{"compound": "BaSrCaB2O6", "space_group": "Cm", "method": "r²SCAN", "unit-cell volume (22 atoms) [Å³]": 291.1}
{"compound": "FeOCl-type HfNCl", "method": "PET-OMAD-S+D3(BJ) (machine-learned potential)", "unit-cell volume [Å³]": 108.6, "number of atoms in the cell": 6}
{"compound": "Nb5Te2", "space_group": "I4/mmm", "method": "rVV10", "unit-cell volume [Å³]": 306.2, "number of formula units Z": 2, "volume per atom [Å³]": 21.87}
{"compound": "Mg4TeSe2S", "space_group": "P-4m2, tetragonal", "method": "r2SCAN+rVV10", "unit-cell volume [Å³]": 214.0, "number of atoms in the cell": 8, "volume per atom [Å³]": 26.75}
{"compound": "Sn6AuNi5", "space_group": "R-3, rhombohedral", "method": "rev-vdW-DF2", "unit-cell volume (hexagonal axes, 36 atoms) [Å³]": 652.8, "volume per atom [Å³]": 18.13}
{"compound": "AlCo4La", "space_group": "Cmmm, orthorhombic", "method": "HSE", "unit-cell volume (Z = 2) [Å³]": 200.8}
{"compound": "Lu2PdAg", "space_group": "P4/mmm", "method": "HSE", "unit-cell volume [Å³]": 86.59, "number of formula units Z": 1}
{"compound": "Ga3Pu", "space_group": "Pm-3m, cubic", "method": "HSE", "unit-cell volume [Å³]": 76.85, "number of atoms in the cell": 4}
{"compound": "Mn4MoNb", "space_group": "F-43m, cubic", "method": "r²SCAN", "unit-cell volume (Z = 4) [Å³]": 342.0, "volume per atom [Å³]": 14.25}
{"compound": "YAl2Ga2N5", "space_group": "R3m", "method": "GGA-PBEsol", "unit-cell volume (hexagonal axes) [Å³]": 364.7, "number of formula units Z": 3}
{"compound": "Ba2Si", "space_group": "Pnma, orthorhombic", "method": "PET-OMAD-S (machine-learned potential)", "unit-cell volume [Å³]": 434.3, "number of formula units Z": 4}
{"compound": "Pt2IrFe3", "space_group": "P4/mmm, tetragonal", "method": "r²SCAN", "unit-cell volume [Å³]": 82.26, "number of formula units Z": 1}
{"compound": "Sb3AlNAs3", "space_group": "Cm, monoclinic", "method": "r²SCAN", "remark": "doubtful: it relaxed to a cell whose proportions differ from the given one's by over 8%", "unit-cell volume (Z = 2) [Å³]": 416.3}
{"compound": "SnSiS", "space_group": "P4/nmm, tetragonal", "method": "PET-OMat-S (machine-learned potential)", "remark": "doubtful: it relaxed to a cell whose proportions differ from the given one's by over 8%", "unit-cell volume (6 atoms) [Å³]": 133.9}
{"compound": "Y5LaAs3P3", "space_group": "Cm, monoclinic", "method": "r²SCAN", "unit-cell volume [Å³]": 591.4, "number of formula units Z": 2}
{"compound": "GaSc5Sb3", "space_group": "Pnma, orthorhombic", "method": "r²SCAN", "unit-cell volume [Å³]": 824.8, "number of atoms in the cell": 36}
{"compound": "cattierite (CoS2)", "method": "MACE-MPA-0 (machine-learned potential)", "unit-cell volume [Å³]": 162.6, "number of formula units Z": 4, "volume per atom [Å³]": 13.55}
{"compound": "Li6AlN3", "space_group": "C2/m", "method": "GGA-PBE", "unit-cell volume [Å³]": 355.2, "number of atoms in the cell": 40}
{"compound": "Pd3NiZrHf2As4", "space_group": "Cm, monoclinic", "method": "r2SCAN+rVV10", "unit-cell volume (Z = 2) [Å³]": 421.2, "volume per atom [Å³]": 19.15}
{"compound": "MoSc2N", "space_group": "P4mm, tetragonal", "method": "r²SCAN", "unit-cell volume [Å³]": 1230, "number of atoms in the cell": 80}
{"compound": "chalcopyrite AgAlSe2", "space_group": "I-42d", "method": "MS2", "unit-cell volume (16 atoms) [Å³]": 389.0, "volume per atom [Å³]": 24.31}
{"compound": "KNa2LaI6", "space_group": "R3", "method": "optPBE-vdW", "unit-cell volume (hexagonal axes) [Å³]": 1314, "number of formula units Z": 3, "volume per atom [Å³]": 43.80}
{"compound": "KAgSO4", "space_group": "I-4", "method": "MACE-MPA-0 (machine-learned potential)", "unit-cell volume [Å³]": 280.0, "number of atoms in the cell": 14}
{"compound": "Co2ZrBa", "space_group": "P4/mmm, tetragonal", "method": "HSE", "unit-cell volume [Å³]": 89.02, "number of formula units Z": 1, "volume per atom [Å³]": 22.25}
{"compound": "Sn4PbTe5", "space_group": "I4/mmm, tetragonal", "method": "r²SCAN", "unit-cell volume [Å³]": 657.9, "number of atoms in the cell": 20, "volume per atom [Å³]": 32.89}
{"compound": "TaAu", "space_group": "Cmme", "method": "GGA-PBEsol", "unit-cell volume (Z = 4) [Å³]": 137.6, "volume per atom [Å³]": 17.20}
{"compound": "MgO", "method": "r2SCAN+D4", "unit-cell volume [Å³]": 73.28, "number of atoms in the cell": 8}
{"compound": "PtLaCd2", "space_group": "Cmcm, orthorhombic", "method": "r²SCAN", "unit-cell volume [Å³]": 373.4, "number of formula units Z": 4}
{"compound": "ZnMg3O4", "space_group": "C2/c, monoclinic", "method": "GGA-PBE", "unit-cell volume [Å³]": 311.4, "number of formula units Z": 4}
{"compound": "Al16WMoTa2Ti4", "space_group": "Pm, monoclinic", "method": "PET-OMAD-S (machine-learned potential)", "remark": "doubtful: the cells may differ in a second way, such as a distortion that only some of them made, so their differences needn't come from the stated change", "unit-cell volume [Å³]": 369.8, "number of formula units Z": 1}
{"compound": "Cu3Cd2MgO6", "space_group": "P3m1, trigonal", "method": "MACE-MPA-0 (machine-learned potential)", "unit-cell volume [Å³]": 156.7, "number of atoms in the cell": 12}
{"compound": "Al7Fe5Lu", "space_group": "Imm2, orthorhombic", "method": "r²SCAN", "unit-cell volume [Å³]": 370.8, "number of formula units Z": 2, "volume per atom [Å³]": 14.26}